At the DFT-r2SCAN level, CsPrMo₂O₈ in Pccm, no. 49 shows an abs(CQ) for Mo of 3.80 MHz and a highest zero-field quadrupole resonance frequency of the Mo nuclei of 1.12 MHz.

At the r2SCAN+U level, BaMn(PO4)2 in C2/m shows an abs(CQ) for Mn of 19.0 MHz, a highest zero-field quadrupole resonance frequency of the Mn nuclei of 5.64 MHz, an electric field gradient Vzz at P of -2.38 ×10²¹ V/m² and a ηQ(P) of 0.14.

According to DFT-r2SCAN, L10 TiGa in P4/mmm has an abs(CQ) for Ga of 35.7 MHz and a highest zero-field quadrupole resonance frequency of the Ga nuclei of 17.9 MHz.

At the r2SCAN+U level, NaBaCoF₆ in P2₁/c, no. 14 shows an abs(CQ) for Ba of 54.3 MHz, a highest zero-field quadrupole resonance frequency of the Ba nuclei of 27.9 MHz, an electric field gradient Vzz at Co of 20.2 ×10²¹ V/m², a ηQ(Co) of 0.06, an abs(CQ) for Co of 205 MHz and a highest zero-field quadrupole resonance frequency of the Co nuclei of 44.0 MHz.